Computed values

With PET-OMAD-S (machine-learned potential), we obtain for Ba3N2 (R-3c) a cell volume V (hexagonal axes) of 771.3 Å³, a number of formula units Z of 6 and a volume per atom of 25.71 Å³. With DFT-r2SCAN, we obtain for monoclinic Nb3In6Si (P2/m) a conventional cell volume of 1699 Å³ and a number of atoms in the cell of 80. Calculations on SnHfS3 (Pnma) with DFT-PBEsol yield a volume of the conventional unit cell (20 atoms) of 457.8 Å³. Calculations on monoclinic Sc6AsP5 (C2/m) with DFT-r2SCAN yield a volume of the conventional unit cell (Z = 2) of 457.7 Å³. With DFT-r2SCAN, we obtain for trigonal NaAcFeH6 (P3m1) a unit cell volume of 93.87 Å³ and a number of atoms in the cell of 9. With DFT-PBEsol, we obtain for monoclinic Pd6Ag3Te (P21/m) a unit cell volume (20 atoms) of 317.8 Å³. With DFT-HSE06, we obtain for trigonal Cs2LiGaF6 (P-3m1) a unit-cell volume (Z = 1) of 176.2 Å³. With DFT-PBEsol, we obtain for tetragonal Hf2ZrSnO8 (I-42m) a cell volume of 266.1 Å³ and a number of formula units Z of 2.